Simulation summary

ZnCo2La6 (Immm) by r2SCAN meta-GGA => energy above the convex hull 38 meV atom⁻¹, cohesive energy 3.92 eV/atom, density of states at the Fermi level 0.86 per eV per atom, unrenormalized Sommerfeld coefficient γ_0 18.18 mJ/(mol K²), mass density 6.65 g/cm3
Pd4PtAg5 (P-1) by r2SCAN meta-GGA => energy above the convex hull 18 meV atom⁻¹, cohesive energy 3.70 eV/atom, density of states at the Fermi level 0.50 per eV per atom, unrenormalized Sommerfeld coefficient γ_0 11.8 mJ/(mol K²), mass density 12.03 g/cm3, ΔE_f with SOC -0.056 eV/atom
AlAuCa (P21/m) by r2SCAN meta-GGA => energy above the convex hull 31 meV atom⁻¹, cohesive energy 3.75 eV/atom, density of states at the Fermi level 0.48 per eV per atom, unrenormalized Sommerfeld coefficient γ_0 3.42 mJ/(mol K²), mass density 6.85 g/cm3, ΔE_f with SOC -0.747 eV/atom
ordered CaMg0.5Zn1.5Ag2 (P-4m2) by r2SCAN meta-GGA => energy above the convex hull 53 meV atom⁻¹, cohesive energy 2.38 eV/atom, density of states at the Fermi level 0.41 per eV per atom, unrenormalized Sommerfeld coefficient γ_0 4.80 mJ/(mol K²), mass density 5.84 g/cm3
V10Si6B (P-31m) by r2SCAN meta-GGA => energy above the convex hull 0.0 meV atom⁻¹, cohesive energy 5.43 eV/atom, density of states at the Fermi level 0.58 per eV per atom, unrenormalized Sommerfeld coefficient γ_0 23.3 mJ/(mol K²), mass density 5.42 g/cm3
Rh2NiV (R-3m) by r2SCAN meta-GGA => energy above the convex hull 20 meV atom⁻¹, cohesive energy 5.39 eV/atom, density of states at the Fermi level 0.64 per eV per atom, unrenormalized Sommerfeld coefficient γ_0 6.04 mJ/(mol K²), mass density 10.26 g/cm3
AuPtZrMg (F-43m) by r2SCAN meta-GGA => energy above the convex hull 84 meV atom⁻¹, cohesive energy 4.95 eV/atom, density of states at the Fermi level 0.52 per eV per atom, unrenormalized Sommerfeld coefficient γ_0 4.92 mJ/(mol K²), mass density 11.7 g/cm3, ΔE_f with SOC -0.824 eV/atom
MnCu2Tl2S4 (C2/m) by r2SCAN meta-GGA => energy above the convex hull 27 meV atom⁻¹, cohesive energy 3.51 eV/atom, density of states at the Fermi level 0.33 per eV per atom, unrenormalized Sommerfeld coefficient γ_0 7.02 mJ/(mol K²), mass density 6.46 g/cm3, ΔE_f with SOC -0.480 eV/atom